Calculated properties

With DFT (r2SCAN), we obtain for CoFe6Ge in P4/mmm an electrons per atom (filled shells, Fe 3d) of 6.8, a band centre from the Fermi level (filled shells, Fe 3d) of -2.77 eV, an electrons per atom (filled shells, Co 3d) of 7.7, a band centre from the Fermi level (filled shells, Co 3d) of -2.95 eV, an electrons per atom (filled shells, Ge 4s) of 1.5 and a band centre from the Fermi level (filled shells, Ge 4s) of -10.02 eV.

Calculations on RbHgGeSe3 in C2/m with r2SCAN+rVV10 yield an electrons per atom (filled shells, Rb 4p) of 6.0, a band centre from the valence band top (filled shells, Rb 4p) of -10.70 eV, an electrons per atom (filled shells, Hg 5d) of 9.9, a band centre from the valence band top (filled shells, Hg 5d) of -7.19 eV, an electrons per atom (filled shells, Ge 4s) of 1.3 and a band centre from the valence band top (filled shells, Ge 4s) of -9.28 eV.

With DFT (r2SCAN), we obtain for Sn4Ag4Y3 in Immm an electrons per atom (filled shells, Sn 5p) of 3.3 and a band centre from the Fermi level (filled shells, Sn 5p) of -2.70 eV.

Calculations on Zr3Fe2Pd in P4/mmm with DFT (r2SCAN) yield an electrons per atom (filled shells, Zr 4d) of 3.1, a band centre from the Fermi level (filled shells, Zr 4d) of -2.22 eV, an electrons per atom (filled shells, Fe 3d) of 6.9, a band centre from the Fermi level (filled shells, Fe 3d) of -1.79 eV, an electrons per atom (filled shells, Pd 4d) of 9.2 and a band centre from the Fermi level (filled shells, Pd 4d) of -3.86 eV.